We ran PBE on Pb₃STe₂ [No. 164] and found that its unit cell volume (Z = 1) is 194.2 Å³ and its volume per atom is 32.37 Å³.

We ran PBEsol on Sc₃LuO₆ [No. 156] and found that its unit cell volume is 112.4 Å³, its number of atoms in the cell is 10 and its volume per atom is 11.24 Å³.